We ran r2SCAN on Ca2MgAl (space group P4/mmm) and found that its Al quadrupolar asymmetry parameter ηQ is 0.00, its magnitude of the Al quadrupole coupling constant is 2.80 MHz and its highest nuclear quadrupole resonance frequency of aluminum is 0.841 MHz.